DFT results

crystal & theory & remark & calculated Tauc band gap [eV] & refractive index at a wavelength of 633 nm \\
\hline
melt-quenched amorphous tantalum silicon oxide (Si/(Ta+Si) = 0.31) & r²SCAN with HSE06's shift & a learned potential made the glass & 4.908 & 1.913 \\
melt-quenched amorphous SiBON (24.5 at.% Si, 13.2 at.% B, 49.2 at.% O and 13.1 at.% N) & r²SCAN with HSE06's shift & a learned potential made the glass & 5.76 & 1.580 \\
amorphous Si56Mg35K9 oxide & r²SCAN with HSE06's shift & a learned potential made the glass & 5.893 & 1.536 \\
melt-quenched amorphous boron silicon aluminum barium oxide (Si/(B+Si+Al+Ba) = 0.26, Al/(B+Si+Al+Ba) = 0.25, Ba/(B+Si+Al+Ba) = 0.23) & r²SCAN with HSE06's shift & a learned potential made the glass & 6.307 & 1.596 \\